[r²SCAN] Ca2 In3 Rh2 Sn1 (space group No. 8): calcium 3d density of states at the Fermi energy per eV per calcium atom = 0.28, rhodium 4d density of states at the Fermi energy per eV per rhodium atom = 0.49, indium 5s density of states at the Fermi energy per eV per indium atom = 0.059, indium 5p density of states at the Fermi energy per eV per indium atom = 0.43, tin 5s density of states at the Fermi energy per eV per tin atom = 0.051, tin 5p density of states at the Fermi energy per eV per tin atom = 0.44
[r²SCAN] Cu3 In1 Ni2 (space group No. 191): nickel 3d density of states at the Fermi energy per eV per nickel atom = 0.64, copper 3d density of states at the Fermi energy per eV per copper atom = 0.15, indium 5s density of states at the Fermi energy per eV per indium atom = 0.057, indium 5p density of states at the Fermi energy per eV per indium atom = 0.46
[r²SCAN] Ca1 Ge2 Pt3 (space group No. 191): calcium 3d density of states at the Fermi energy per eV per calcium atom = 0.31, platinum 5d density of states at the Fermi energy per eV per platinum atom = 0.57, germanium 4s density of states at the Fermi energy per eV per germanium atom = 0.084, germanium 4p density of states at the Fermi energy per eV per germanium atom = 0.48
[r²SCAN] BaCoRhGe2 (space group I-4m2): barium 5d density of states at the Fermi energy per eV per barium atom = 0.17, cobalt 3d density of states at the Fermi energy per eV per cobalt atom = 0.41, rhodium 4d density of states at the Fermi energy per eV per rhodium atom = 0.18, germanium 4s density of states at the Fermi energy per eV per germanium atom = 0.028, germanium 4p density of states at the Fermi energy per eV per germanium atom = 0.19